Calculated properties

## tetragonal Pd₄NiIn₅ (P4/mmm, no. 123)
r2SCAN meta-GGA results
E_f: -0.47 eV atom⁻¹

## tetragonal Mg₂PtPd (P4/mmm, no. 123)
DFT (PBEsol) results
E_f: -0.77 eV atom⁻¹